At the DFT-HSE06 level, Ba₄FeNbO₈ [Cmmm] shows a calculated direct band gap of 3.03 eV, a density of 6.25 g/cm^3 and an E_compound − E_competing phases of -14 meV/atom.